Calculated properties

| Formula | Space group | System | Theory | Remark | Result |
|---|---|---|---|---|---|
| Hf2TiVO8 | No. 25 | - | SCAN | - | magnetic moment per atom 0.1 μ_B/atom |
| CaEu4O5 | No. 87 | - | DFT-r2SCAN | - | ΔHf -3.0 eV/atom |
| Li2AgSn2 | No. 141 | - | DFT-r2SCAN | - | unscreened Drude plasma frequency ħω_p 4.46 eV; minimum unscreened ħω_p over polarizations 3.84 eV; ħω of the lowest plasmon 12.09 eV; total solar absorptance of an opaque surface 47 %; T_lum (film thickness 10 nm) 44 %; hyperbolic window width 0.00 eV |
| Ba2MgC6O6N6 | No. 148 | (01-15) surface | DFT-r2SCAN | - | surface energy γ 0.5 J/m^2 |
| Al3As2Sb | No. 119 | - | DFT-r2SCAN | - | wavenumber of the lowest-lying optical phonon at the Brillouin zone centre (negative if imaginary) 78.12 1/cm; directionally averaged lattice thermal conductivity κL at 300 K 47.19 W/(m K); κ_lat ⊥ c at 300 K 53.43 W/(m K); average lattice thermal conductivity of the isotopically pure crystal at 300 K 48.14 W/(m K) |
| wurtzite SiC | - | As_Si, growth conditions giving the lowest defect formation energy | r2SCAN with HSE06 band edges | further charges may be stable | charge-state +1 formation energy (EF at the VB maximum) 0.22 eV; charge-state 0 formation energy (EF at the VB maximum) 3.34 eV |
| ZrAsH | No. 187 | - | DFT-r2SCAN | - | interband contribution to ε2 at 3 eV 15; interband contribution to ε2 at 5 eV 15 |
| largely disordered NiZr on amorphous HfO2 | - | - | r2SCAN with HSE06 band edges | a learned potential made the glass; doubtful | Schottky barrier height for holes 4.215 eV |
| Na6WP4 | P63mc | - | DFT-r2SCAN | - | NN W–P separation 2.30 Å; NN Na–P separation 2.88 Å |
| KLi2Bi | No. 59 | - | DFT-HSE06 | - | ΔHf -0.6 eV/atom |
| Cu2Sn3 | No. 167 | - | DFT-r2SCAN | - | Cu 3d orbital occupancy per atom 9.7; occupied Cu 3d band centre relative to EF -3.70 eV; Sn 5s orbital occupancy per atom 1.6; occupied Sn 5s band centre relative to EF -6.99 eV; Sn 5p orbital occupancy per atom 2.6; occupied Sn 5p band centre relative to EF -3.04 eV |
| interfacial Te occupying the As site at the Pt(001)/GaAs(001) contact | - | sheet concentration of 1.56×10¹⁴ atoms/cm² | DFT-HSE06 | the reference site may not be converged; a lone dopant may differ; an idealized interface; the same calculation in r2SCAN failed its lab check on Si and Ge | energy to transfer the dopant from the GaAs interior to the interface -1.34 eV |